Calculated properties

We ran RPBE+D3 on gallium antimonide (GaSb) and found that its conventional cell volume is 236.3 Å³ and its number of formula units Z is 4.
When NiPd2O5 [P21/c] is calculated with r2SCAN+U, the unit-cell volume is 332.2 Å³ and the number of atoms in the cell is 32.
We ran AM05 on Zr2V3Cr [R-3m] and found that its unit cell volume (hexagonal axes, Z = 3) is 282.5 Å³ and its volume per atom is 15.69 Å³.
We ran HSE06 on Ga$_{11}$O$_{15}$N [No. 1] and found that its unit cell volume (Z = 1) is 279.4 Å³.
We ran RPBE on α-Zr [No. 194] and found that its unit cell volume is 47.93 Å³, its number of atoms in the cell is 2 and its volume per atom is 23.97 Å³.
We ran r²SCAN on NaBa$_2$O$_6$At [No. 225] and found that its cell volume V (40 atoms) is 611.7 Å³.
We ran PBEsol on silver gallium zirconium oxide (AgGaZr$_2$O$_6$) [No. 123] and found that its volume of the unit cell (10 atoms) is 132.9 Å³.
When tungsten molybdenum tin carbide (W$_2$MoSnC$_4$) [No. 156] is calculated with r²SCAN, the volume of the unit cell (Z = 1) is 105.7 Å³.